Computed values

r2SCAN meta-GGA predicts that ordered LaGa₁.₅Al₀.₅ [Fmmm] has a mean imaginary dielectric constant ε₂ due to interband transitions at wavelengths of 800 to 2500 nm of 16.

r2SCAN meta-GGA predicts that PbTaSe₂ [P6̄m2] has a mean imaginary dielectric constant ε₂ due to interband transitions at wavelengths of 800 to 2500 nm of 16.

r2SCAN meta-GGA predicts that Y₂Ru₃IrGe₄ [P4̄m2] has a mean imaginary dielectric constant ε₂ due to interband transitions at wavelengths of 800 to 2500 nm of 19.

r2SCAN meta-GGA predicts that Pd₃Au₃InAl₂ [P6̄2m] has a mean imaginary dielectric constant ε₂ due to interband transitions at wavelengths of 800 to 2500 nm of 35.

r2SCAN meta-GGA gives Sr₂Zn₃InGa₄ [P4̄m2] a mean imaginary dielectric constant ε₂ due to interband transitions at wavelengths of 800 to 2500 nm of 19.

r2SCAN meta-GGA gives CaAg₂Ga₃ [P6/mmm] a mean imaginary dielectric constant ε₂ due to interband transitions at wavelengths of 800 to 2500 nm of 35.

r2SCAN+U gives CuNi3O6 [Cmmm] a mean imaginary dielectric constant ε₂ due to interband transitions at wavelengths of 800 to 2500 nm of 16.

r2SCAN meta-GGA predicts that Sr₂CoRu₃Si₄ [P4̄m2] has a mean imaginary dielectric constant ε₂ due to interband transitions at wavelengths of 800 to 2500 nm of 22.